DFT results

When Sc3Zr3MnAs2 (No. 189) is calculated with r²SCAN, the unscreened free-electron (Drude) plasma energy is 1.98 eV, the lowest principal unscreened plasma frequency is 1.41 eV, the ħω of the lowest plasmon is 16.64 eV, the solar-weighted absorptance of an optically thick sample is 46 %, the luminous transmittance T_lum for a 10 nm thin film is 26 % and the width of the hyperbolic frequency range is 0.00 eV.
When Tl3Er2ScTe6 (No. 12) is calculated with HSE06 (remark: 4f levels left out), the theoretical E_gap is 0.8 eV.
When PbSb2Te4 (No. 166) (at a temperature of 300 K) is calculated with r2SCAN+rVV10, the 50% quantile of the κL-weighted phonon frequency distribution for a 100 nm grain size is 39 cm^-1 and the 90% quantile of the κL-weighted phonon frequency distribution for a 100 nm grain size is 105 cm^-1.
When NaEuPO4 (Cmcm) is calculated with r²SCAN, the energy above the ground-state hull is 58 meV per atom, the cohesive energy of the solid is 5.34 eV/atom and the calculated density is 4.58 g/cm3.
We ran r²SCAN on Au4Zn2In (No. 63) and found that its E_form is -0.1 eV/atom.
We ran r²SCAN on Pd7Ag4Au (P-1) and found that its number of 4d electrons per palladium atom in filled states is 9.4, its centroid of the occupied Pd 4d PDOS (EF = 0) is -2.00 eV, its number of 4d electrons per silver atom in filled states is 9.8, its centroid of the occupied Ag 4d PDOS (EF = 0) is -4.16 eV, its number of 5d electrons per gold atom in filled states is 9.7 and its centroid of the occupied Au 5d PDOS (EF = 0) is -3.93 eV.
When a (0001)-oriented ZrAuGa surface (No. 187) (half a layer of Zr termination above Au) is calculated with r²SCAN, the Zr surface-atom displacement along the outward normal, referenced to the slab center is -0.53 Å.
We ran r2SCAN+rVV10 on ZnInAlS4 (No. 160) and found that its E_form is -0.9 eV/atom.
When LaRhF6 (Fm-3m) is calculated with r²SCAN, the shortest Rh–F distance is 1.97 Å and the shortest La–F distance is 2.32 Å.
When Sc5Ru2 (No. 15) is calculated with r²SCAN, the bare plasma frequency ωpl is 1.81 eV, the vF,rms is 1.76 ×10⁵ m/s, the ρ0 × λ is 29.2 ×10⁻¹⁶ Ω m², the minimum unscreened plasma frequency is 1.46 eV, the ħω_p (max) is 2.05 eV and the ρλ along the most favorable axis is 23.4 ×10⁻¹⁶ Ω m².
We ran PET-OMat-S (machine-learned potential) on ordered Sr2InZn3Sn1.5Ge2.5 (No. 42) (ε_biax = -0.75% in the (001) plane) and found that its energy relative to the unstrained structure is 0.570 meV per atom and its average in-plane normal stress (+ tensile, − compressive) is -0.497 GPa.
When SrCoP (No. 109) is calculated with r²SCAN, the bulk modulus K is 65 GPa.
We ran r²SCAN on TiTaCrMn (No. 216) and found that its saturation magnetization is 0.35 T and its P(EF) is -74 %.
When Mn2O3 (Pbca) is calculated with r2SCAN+D4 (remark: in its own antiferromagnetic order), the magnetic moment is 0.0 μ_B/atom.
When migration of the Y_Ti–v_Ti pair in anatase titanium dioxide (net charge -5) is calculated with r²SCAN (remark: The guest and the vacancy have formal charges of one sign, so they may repel, and be kept together only by the definition; this method missed its lab check), the Em along [0 1 0] is 2.14 eV.
When lithium orthoniobate (No. 139) (ε_biax = +1.5% in the (110) plane) is calculated with PBEsol (remark: doubtful), the ε∞ (isotropic average) is 4.899 and the directionally averaged long-wavelength refractive index is 2.213.